{"compound": "A15 IrNb3", "method": "r2SCAN, quasi-harmonic to first order, at constant pressure, with the electrons' part, if any", "C_p(300 K) from r2SCAN [J/(mol K)]": 96.4}
{"compound": "zinc-blende magnesium telluride (MgTe)", "method": "r2SCAN+rVV10, quasi-harmonic to first order, at constant pressure, with the electrons' part, if any", "C_p(300 K) from r2SCAN [J/(mol K)]": 47.0}
{"compound": "delta′-niobium mononitride (NbN)", "method": "r2SCAN, quasi-harmonic to first order, at constant pressure, with the electrons' part, if any", "C_p(300 K) from r2SCAN [J/(mol K)]": 37.6, "expt.": "NbN (phase not stated): heat capacity = 38.99 J/(mol K) (298.15 K)"}
{"compound": "NaSrBi", "space_group": "P-62m", "method": "r2SCAN, quasi-harmonic to first order, at constant pressure, with the electrons' part, if any", "C_p(300 K) from r2SCAN [J/(mol K)]": 74.7}
{"compound": "IrOs11Si12", "space_group": "No. 1", "method": "r2SCAN, quasi-harmonic to first order, at constant pressure, with the electrons' part, if any", "C_p(300 K) from r2SCAN [J/(mol K)]": 526}
{"compound": "CsCl-type AlY", "method": "r2SCAN, quasi-harmonic to first order, at constant pressure, with the electrons' part, if any", "C_p(300 K) from r2SCAN [J/(mol K)]": 48.0}
{"compound": "Cu3Ag", "space_group": "P4/nmm", "method": "r2SCAN, quasi-harmonic to first order, at constant pressure, with the electrons' part, if any", "C_p(300 K) from r2SCAN [J/(mol K)]": 99.2}
{"compound": "FeOsSi2", "space_group": "P21", "method": "r2SCAN, quasi-harmonic to first order, at constant pressure, with the electrons' part, if any", "C_p(300 K) from r2SCAN [J/(mol K)]": 89.6}
{"compound": "CsDyZnTe3", "space_group": "Cmcm", "method": "r2SCAN+rVV10, quasi-harmonic to first order, at constant pressure, with the electrons' part, if any", "C_p(300 K) from r2SCAN [J/(mol K)]": 149.4}
{"compound": "Sc3Ni5Cu7Cd3", "space_group": "P3m1", "method": "r2SCAN, quasi-harmonic to first order, at constant pressure, with the electrons' part, if any", "C_p(300 K) from r2SCAN [J/(mol K)]": 441}
{"compound": "G-phase Ge7Mg6Ni16", "method": "r2SCAN, quasi-harmonic to first order, at constant pressure, with the electrons' part, if any", "C_p(300 K) from r2SCAN [J/(mol K)]": 696}
{"compound": "Be2GeO4", "space_group": "No. 14", "method": "r2SCAN, quasi-harmonic to first order, at constant pressure, with the electrons' part, if any", "C_p(300 K) from r2SCAN [J/(mol K)]": 105.7}
{"compound": "C2InTi4", "space_group": "No. 63", "method": "r2SCAN, quasi-harmonic to first order, at constant pressure, with the electrons' part, if any", "C_p(300 K) from r2SCAN [J/(mol K)]": 145.6}
{"compound": "Ge3AsP2", "space_group": "C2/m", "method": "r2SCAN+rVV10, quasi-harmonic to first order, at constant pressure, with the electrons' part, if any", "C_p(300 K) from r2SCAN [J/(mol K)]": 134.4}
{"compound": "Fe5Pd7", "space_group": "No. 123", "method": "r2SCAN, quasi-harmonic to first order, at constant pressure, with the electrons' part, if any", "C_p(300 K) from r2SCAN [J/(mol K)]": 299}
{"compound": "2H-tungsten disulphide (WS2)", "space_group": "No. 194", "method": "r2SCAN+rVV10, quasi-harmonic to first order, at constant pressure, with the electrons' part, if any", "C_p(300 K) from r2SCAN [J/(mol K)]": 63.3, "expt.": "heat capacity = 63.5 J/(mol K) (298 K)"}